BiOs2O6 (bismuth osmium oxide) [C2/c], 189Os Mössbauer spectroscopy by r2SCAN → Os Mössbauer isomer shift with respect to the ¹⁸⁹Ir source 0.36 mm/s
Ni5(SeO3)4Br2 [P-1] by r2SCAN+U → oxygen 2p occupation number per atom 5.0, O 2p-band center vs. VBM (occupied states) -3.27 eV
K3NdAc2Te6 (potassium neodymium actinium telluride) [C2/m] by r2SCAN+rVV10 shifted to the HSE06 gap (remark: 4f levels left out) → theoretical energy difference ΔE (absorption onset minus band gap) 0.51 eV, direct-transition absorption onset at α = 10 × 10⁴ cm⁻¹ 2.91 eV, linear absorption coefficient (direct transitions, 589 nm) 0.00 per μm, ideal solar cell efficiency for a 0.5 μm thick absorber with direct absorption only 7.5 %
monolayer PbI2 on CuZn(110) by r2SCAN+rVV10 → rigid work of separation 0.273 J/m²
indium tantalate [Pnc2] by r2SCAN → rms atomic displacement of indium per Cartesian direction at 0 K 0.032 Å, rms atomic displacement of tantalum per Cartesian direction at 0 K 0.027 Å, rms atomic displacement of oxygen per Cartesian direction at 0 K 0.054 Å
Li4RhPdTl2 [P-4m2] by r2SCAN → Im ε_inter at ħω = 3 eV 6.0, Im ε_inter at ħω = 5 eV 3.7
MoMnFeAl intermetallic [P4mm], point defect Ti_Mn, 1 of 8 replaced by vdW-DF-cx (remark: doubtful: it includes the strain energy of another functional's geometry) → substitution energy E_sub 0.99 eV
Er5Tl3 intermetallic [P6_3/mcm] by r2SCAN → erbium 5d occupation number per atom 1.9, centre of gravity of the occupied Er 5d states with respect to the Fermi energy -1.41 eV, thallium 6s occupation number per atom 1.3, centre of gravity of the occupied Tl 6s states with respect to the Fermi energy -6.80 eV, thallium 6p occupation number per atom 2.6, centre of gravity of the occupied Tl 6p states with respect to the Fermi energy -1.45 eV
ZnScInS3 [Cmcm] by r2SCAN → average Bader charge of Zn 0.86 e, average Bader charge of Sc 1.87 e, average Bader charge of In 0.76 e, average Bader charge of S -1.16 e
CsSrPrBr6 (cesium strontium praseodymium bromide) [P-31c] by r2SCAN+rVV10 → me* (∥ ab) 10 m₀, effective electron mass in the c direction 13 m₀
CuZnSb (copper zinc antimonide) [Cmcm], constrained to the CuZnBi lattice by HISS+SOC → electronic DOS in a window of about ±0.2 eV centered on the Fermi energy 0.248 states/eV per atom
Mn2RhGe (manganese rhodium germanide) [P4/mmm] by HSE06 → electronic DOS in a window of about ±0.2 eV centered on the Fermi energy 0.442 states/eV per atom, near-EF spin polarization 8.17 %, largest single-site spin moment (m_max) 4.230 μ_B
PtAg3 intermetallic [Pm-3m], at 2 GPa by SevenNet-l3i5 (machine-learned potential) → lowest zone-center optical phonon frequency (negative if imaginary) 116.2 cm⁻¹
Al2CS [P-4m2], point defect Ge_C, 1 of 8 replaced by Hartree-Fock → theoretical energy gap between occupied and unoccupied states 5.981 eV
Ba4Nb3VO12 (barium niobium vanadium oxide) [Im-3m] by r2SCAN+U → first-neighbor distance r(Nb–O) 1.98 Å, first-neighbor distance r(V–O) 2.11 Å, first-neighbor distance r(Ba–O) 2.89 Å
ZnYSn2 [I4/mmm] by rev-vdW-DF2 → electronic DOS in a window of about ±0.2 eV centered on the Fermi energy 0.402 states/eV per atom, ⟨vF⟩ 8.193 10⁵ m/s